VTi₂Si₂ (space group P4/mbm, #127), (100) surface, film thickness 6.4 Å by PBEsol+DMFT => calculated energy band gap 0.0 eV
InZn₃AgS₅ (space group P1, #1), P = 1 GPa by PBEsol => lowest q = 0 optical phonon frequency ν_opt (minus sign if imaginary) 45.05 cm⁻¹
Mg30ZnNiO32 (space group P4/mmm) by r2SCAN+U => Vzz at the Zn nucleus -0.044 ×10²¹ V/m², asymmetry parameter of the electric field gradient at Zn 0.00, magnitude of the Zn quadrupole coupling constant 0.129 MHz, max. NQR freq. (Zn) 0.039 MHz, Vzz at the Ni nucleus 0.104 ×10²¹ V/m², asymmetry parameter of the electric field gradient at Ni 0.00
Ti₃Cu₂P₆TeO₂₄ (space group R3, #146) by HSE06 => calculated energy band gap 2.1 eV
OsNiPbO₆ (space group P312, #149) by r2SCAN+U => magnetic moment at the Ni site 1.62 Bohr magnetons, magnetic moment at the Os site 0.03 Bohr magnetons, magnetic moment at the O site 0.04 Bohr magnetons
Na2ZrPoO6 (space group R-3) by r2SCAN shifted to the HSE06 gap => zero-frequency electronic refractive index 2.07, high-frequency dielectric constant ε∞ 4.28, refractive index at 589 nm 2.17, long-wavelength Δn 0.007, birefringence (λ = 589 nm) 0.018, constringence 11
ordered Hf₁.₅Zr₁.₅Fe₄In (space group Cm, #8) by r²SCAN => mass per unit volume 10.16 g/cm3, average distance from each atom to its closest neighbor 2.651 Å, a 14.63 Å, unit-cell parameter b 4.410 Å, lattice constant c 7.641 Å, conventional-cell β 100.0 degrees
AgK₃Rb₂O₂Te (space group Pmm2, #25), under biaxial strain of +1% in the (100) plane by PBEsol => lowest q = 0 optical phonon frequency ν_opt (minus sign if imaginary) 50.56 cm⁻¹, mean electronic dielectric constant ε∞ 3.472, static refractive index n(0) averaged over directions 1.863
β-tellurium dioxide, native tellurium interstitial by r2SCAN+rVV10 with HSE06 band edges (remark: further charges may be stable) => ZPL position for hole capture by a center of charge 0 1.85 eV, reorganisation energy λ for hole capture by a centre of charge 0 1.03 eV, vertical emission energy for radiative hole capture by the 0 state 0.82 eV, emission FWHM at 300 K for hole capture in charge state 0 0.58 eV
Sn₃InIr₄Sr₂ (space group P4̄m2, #115) by r²SCAN => product of resistivity and electron mean free path along the least favourable axis 35.3 ×10⁻¹⁶ Ω m²
Ni₂ScGe (space group P6₃/mmc, #194) by r²SCAN => nearest-neighbour bond length d(Ni–Ge) 2.40 Å, nearest-neighbour bond length d(Sc–Ni) 2.69 Å
C₁₂H₁₂CaN₂O₈ (space group P2₁/c, #14) by r2SCAN+rVV10 => Pugh ratio (K/G) 2.05, longitudinal sound velocity 4.53 km/s, vt 2.46 km/s, average speed of sound 2.75 km/s, ΘD 386 K, amorphous limit of the lattice thermal conductivity 1.2 W/m·K
LiCaSb (space group P4/nmm) by HSE06 => calculated energy band gap 1.5 eV
Fe₂BiCeO₆ (space group Pc, #7) by r2SCAN+U => magnitude of ms(Ce) with SOC 0.93 Bohr magnetons, magnitude of ms(Fe) with SOC 3.91 Bohr magnetons, net spin magnetisation including spin-orbit coupling 0.99 μB per formula unit
LiNaKPS₄ (space group I4̄, #82) by HSE06 => calculated energy band gap 3.8 eV
MgZn2S3 (space group Imm2), Li on Mg's site by r2SCAN with HSE06 band edges (remark: further charges may be stable) => transition level ε(-/0) measured from the VBM 0.61 eV, transition level ε(-/0) measured down from the CBM 3.08 eV